First-principles data

r2SCAN run on LiPtBa4 (space group C2/m) finished: volume per atom = 52.0 Å³/atom